Simulation summary

With PBE, we obtain for MgIrGa2 (space group P42/mnm) a cell volume V of 297.9 Å³ and a number of atoms in the cell of 16.
With MACE-MPA-0+D3(BJ) (machine-learned potential), we obtain for ordered W$_{0.5}$Mo$_{0.5}$STe (space group P$\bar{6}$m2) a volume of the conventional unit cell of 124.7 Å³, a number of atoms in the cell of 6 and a volume per atom of 20.79 Å³.